HSE12 gives CsRb2Au3Sb2 [R-3m] (in the unit cell of CsK2Au3Sb2) a theoretical minimum direct band gap of 1.839 eV and a median of the energy distribution of optical transitions of 3.666 eV.

B3PW91 gives MgHg2S3 [Cm] a cell volume per atom of 25.1 Å3/atom.

PBEsol+DMFT predicts that Y2Fe3RuGe4 [C222] has a largest persistent d-electron local moment in the paramagnet of 0.730 μ_B, a largest unscreened (instantaneous) d-shell local moment of 1.869 μ_B and a quasiparticle mass renormalisation of 1.598.

r2SCAN+U predicts that BaFe(BO3)2 [P-1] has a mass-specific isochoric heat capacity at 298 K of 0.532 J g⁻¹ K⁻¹.